Simulation summary

At the r²SCAN level, VNi₂Pt (space group I4/mmm) shows a calculated SOC-corrected band gap of 0.00 eV. At the r²SCAN level, Th2Co2Au (space group Cmmm) shows a calculated SOC-corrected band gap of 0.00 eV. At the r²SCAN+U level, Ca₃₃Mn₄SnO₃₈ (space group R3) shows a calculated SOC-corrected band gap of 2.36 eV. According to HSE06, Au2Sn2Sb (space group Cc) has a calculated SOC-corrected band gap of 0.00 eV. At the HSE06 level, CaZrSb₂ (space group R3m) shows a calculated SOC-corrected band gap of 0.00 eV. At the r²SCAN level, HfNi₇P₂ (space group I4/mmm) shows a calculated SOC-corrected band gap of 0.00 eV. At the HSE06 level, HfZr₂Ni₄P₄ (space group Pm) shows a calculated SOC-corrected band gap of 0.00 eV. At the HSE06 level, LiAc₄Ti₃O₁₂ (space group P1̄) shows a calculated SOC-corrected band gap of 1.65 eV. According to HSE06, a chemically disordered alloy of MgSiP₁.₇₆₇As₀.₂₃₃ (space group I4̄2d) has a calculated SOC-corrected band gap of 1.93 eV and a calculated band gap bowing parameter of 0.30 eV. According to r²SCAN, Sr₂ZrOsO₆ (space group C2/m) has a calculated SOC-corrected band gap of 0.00 eV. At the r²SCAN level, Sc4AuCBi (space group Cmcm) shows a calculated SOC-corrected band gap of 0.00 eV. At the HSE06 level, TiTe (space group P-6m2) shows a calculated SOC-corrected band gap of 0.00 eV.